Calculated properties

We ran r2SCAN meta-GGA on HfInSbS5 (P21/m, #11) and found that its magnetic moment is 0.00 μB/formula unit.

We ran r2SCAN+U on WNiMg2O6 (R3, #146) and found that its magnetic moment is 0.00 μB/formula unit.

We ran r2SCAN meta-GGA on SmNiB4 (Cmmm) (remark: 4f moments left out) and found that its magnetic moment is 0.00 μB/formula unit.

We ran r2SCAN meta-GGA on Li2Cl2O6 (Pmn21, #31) and found that its magnetic moment is 0.00 μB/formula unit.